Calculations on the ordered HgTe0.2Se0.8(10-10) surface in No. 156 (Hg5Te2Se3-terminated, with Hg5Se5 beneath and, on the other side, Hg5Se5-terminated, with Hg5Te2Se3 beneath) with r2SCAN+rVV10 yield an average surface energy of the two slab faces of 0.24 J/m^2 and a half the trace of the mean surface stress tensor (tensile positive) of 0.2 N/m.
With r²SCAN, we obtain for BaSn2O5 in No. 2 (spin-paired calculation) an E_form of -2.2 eV atom⁻¹.
With r²SCAN, we obtain for a Zn substitutional on Co (next to 8 Co and 4 Cr) in CrCo3 in No. 123 (1 out of 24) (remark: doubtful) an energy of substitution of -0.4 eV.
Calculations on Sr2Pd3Si2 in No. 12 with r²SCAN yield a DOS at EF of 0.23 per eV per atom.
Calculations on MnTiO4 in No. 83 with r2SCAN+U yield a calculated bandgap energy of 2.2 eV.
With r²SCAN, we obtain for Mg2Ga2O5 in No. 160 (remark: doubtful) a mh* (harmonic average over directions) of 2.945 m0.
Calculations on K2BaThS4 in No. 10 with r2SCAN+rVV10 shifted to the HSE06 gap yield an energy at which direct absorption first reaches 1 per micrometre of 3.72 eV, a calculated excess of the optical onset over the energy gap of 0.54 eV, an energy at which direct absorption first reaches 10 per micrometre of 4.02 eV, a direct optical absorption coefficient α at λ = 589 nm of 0.00 per μm and a η_max of an ideal 0.5 μm thick solar cell (direct transitions only) of 1.2 %.
Calculations on Ni3Pd11Sb2 in Pmmn with r²SCAN (remark: the magnetic order is undecided) yield a largest site-resolved magnetic moment of 0.85 μ_B, a volume magnetization μ0M of 0.12 T, an unsigned degree of spin polarisation at EF of 27 % and a FM stabilisation energy against the most favourable competing order of 0.0 meV per magnetic atom.
With r2SCAN+rVV10, we obtain for BiAsTe3 in No. 11 a bismuth electric field gradient (Vzz) of -2.86 ×10²¹ V/m², a (Vxx − Vyy)/Vzz at the Bi site of 0.85, a Bi quadrupolar coupling constant CQ (absolute value) of 29.2 MHz, a highest-frequency Bi NQR line of 4.56 MHz, an arsenic electric field gradient (Vzz) of -3.04 ×10²¹ V/m² and a (Vxx − Vyy)/Vzz at the As site of 0.04.
With r2SCAN+rVV10 with HSE06 band edges, we obtain for Sn on Bi's site in bismuthinite (Bi2S3) in Pnma (site 4c at 0.01 0.25 0.17, in the growth that favours it most) (remark: further charges may be stable) a formation energy for EF in the middle of the band gap of 0.69 eV.
Calculations on CaAg2AlF8 in No. 10 with r2SCAN shifted to the HSE06 gap yield a long-wavelength index of refraction of 2.07, an electronic dielectric constant of 4.28, a refractive index at 589 nm of 1.39, a zero-frequency electronic birefringence Δn(0) of 1.332, a refractive-index anisotropy at 589 nm of 0.824 and an energy at which direct absorption first reaches 1 per micrometre of 1.01 eV.
Calculations on Ca2V2O7 in C2/m with r²SCAN yield an average self-force constant of Ca of 123 N/m, an average self-force constant of V of 795 N/m and an average self-force constant of O of 245 N/m.
Calculations on amorphous PTeSe (atomic ratio P:Te:Se = 13:76:11) with r2SCAN with HSE06's shift (remark: a learned potential made the glass) yield a refractive index at 1550 nm of 4.687.
Calculations on C4H16Cl2CuN4O8 in No. 2 with r2SCAN+U+rVV10 yield an energy separation between the spin-up and spin-down valence band maxima of 1.07 eV and a fully spin-polarised energy range at the bottom of the conduction band of 2.47 eV.
Calculations on Al2CS in No. 115 (6 GPa) with M11 yield a calculated smallest valence-to-conduction band gap at the same k-point of 7.210 eV.
With r2SCAN with HSE06 band edges, we obtain for a missing N atom in Al11O15N in No. 1 (remark: further charges may be stable) a no-phonon line energy for electron trapping by the defect in charge state +2 of 4.24 eV, a reorganisation energy λ for electron capture by a centre of charge +2 of 1.45 eV, a mean phonon energy of the q → q − 1 electron-capture transition with q = +2 of 72 meV, a Huang–Rhys factor S (lower bound, electron capture, q = +2) of 20.2, a classical barrier height Eb for radiationless electron capture at defect charge +2 of 1.34 eV and a free-to-bound emission peak (radiative electron capture, initial q = +2) of 2.79 eV.
Calculations on alpha-CoSO4 with r2SCAN+U yield a m*h,a of 3.7 m0, a mh* (∥ c) of 6.0 m0 and a hole eff. mass (b direction) of 14 m0.
Calculations on Cs3LiSc2Cl9 in No. 164 with r2SCAN+rVV10 yield a total magnetic moment per atom of 0.1 μ_B/atom.
With r²SCAN, we obtain for Fe4RuRh15 in No. 123 an average net Bader charge per Fe atom of 0.78 e, an average net Bader charge per Ru atom of 0.25 e and an average net Bader charge per Rh atom of -0.22 e.
With r²SCAN, we obtain for ThFe4Sb12 in No. 204 a calculated bandgap energy of 0.6 eV.
Calculations on C12H2AgBr2N4 in No. 2 with r2SCAN + SOC (remark: The undoped crystal's own electrons and holes change the coefficient by 10 μV/K or more up to 10¹⁸ per cm³ at 300 K, up to 10²⁰ at 600 K and up to 10²⁰ at 900 K, and the second set's often at heavier doping and lower temperature too. Those values hang on the gap, and on giving electrons and holes the same relaxation time. r2SCAN usually makes a gap too narrow. HSE06 gives these bands a gap of 0.55 eV) yield an intrinsic Seebeck coefficient along the direction of highest electrical conductivity at room temperature of 16 μV K⁻¹, an intrinsic Seebeck coefficient along the direction of highest electrical conductivity at 600 K of 77 μV K⁻¹, an intrinsic Seebeck coefficient along the direction of highest electrical conductivity at 900 K of 82 μV K⁻¹, a zero-doping Seebeck coefficient at room temperature in the second most conductive principal direction of 133 μV K⁻¹, a zero-doping Seebeck coefficient at 600 K in the second most conductive principal direction of 89 μV K⁻¹ and a zero-doping Seebeck coefficient at 900 K in the second most conductive principal direction of 72 μV K⁻¹.
With SevenNet-0 (machine-learned potential), we obtain for ordered Au2Al0.5Ga0.5 in No. 26 an atomic volume of 18 Å³ per atom.
Calculations on Li4CaAs2 in R-3m with r²SCAN yield a me* (DOS) of 1.4 m0, a conduction-band effective DOS at room temperature of 4.2e+19 cm⁻³, an energy difference between the first and second conduction bands of 0.99 eV, a hole effective mass of 0.50 m0, an effective hole mass for density of states calculations of 1.1 m0 and a valence band effective density of states Nv at room temperature of 2.8e+19 cm⁻³.
With HSE06, we obtain for Ruddlesden-Popper Rb3Cd2Cl7 a calculated bandgap energy of 3.9 eV.
With PBEsol+DMFT, we obtain for FeS2I in No. 12 a maximum dynamically screened moment of a d shell in the paramagnetic state of 0.564 μ_B, a largest instantaneous d-shell magnetic moment of 1.651 μ_B and an effective mass enhancement of 1.546.
Calculations on P2Se5 in No. 14 with HSE06 yield an E_form of -0.1 eV atom⁻¹.
Calculations on Im-3m V(110) on Ia-3 La2O3(110) with r2SCAN+rVV10 (remark: this method failed a lab check: work of separation) yield a W_sep of 1.83 J/m^2.
Calculations on La3Co2Al3 in No. 12 with r²SCAN yield a CIELAB lightness L* of 78, an a* of 3, a b* coordinate in CIELAB colour space of -1 and a colour coordinate C* (CIELAB) of 3.
With DD-r2SCANH, we obtain for CaPbCdO2Cl2 in Cm a calculated bandgap energy of 5.1 eV.
With r²SCAN, we obtain for B2 RuAl in Pm-3m an avg. Bader vol. (Ru) of 21.6 Å³ and an avg. Bader vol. (Al) of 4.9 Å³.
With HSE06, we obtain for SrCu2GeS4 in I-42m a calculated bandgap energy of 2.0 eV. Experiment gives SrCu2GeS4 (trigonal) a band gap of 2.8 eV.
Calculations on a film of Au on GaP(110) with r2SCAN with HSE06 band edges (remark: this method failed a lab check: a barrier's change between two contacts on one III–V crystal; this method failed a lab check: a barrier's change between two nitrides or other such compounds on Si or Ge) yield an n-type Schottky barrier of 1.46 eV and a p-type Schottky barrier of 0.779 eV. Measurements on Au on GaP find a Schottky barrier for electrons of 1.3 eV (300 K, n-type; average where reported values spread) and a Schottky barrier for holes of 0.96 eV.